## chalcopyrite AgInTe2
PET-OMAD-S (machine-learned potential) results
linear CTE α_avg (300 K): 11.07 ×10⁻⁶ K⁻¹
macroscopic Grüneisen parameter at 300 K: 1.088
Cp (300 K): 98.32 J/(mol K)
entropy at 298.15 K: 188.36 J/(mol K)
measured: linear thermal expansion coefficient 5.5 10⁻⁶/K

## rock-salt SrSe (Fm-3m)
LDA results
linear CTE α_avg (300 K): 13.33 ×10⁻⁶ K⁻¹
macroscopic Grüneisen parameter at 300 K: 1.432
Cp (300 K): 49.22 J/(mol K)
entropy at 298.15 K: 79.54 J/(mol K)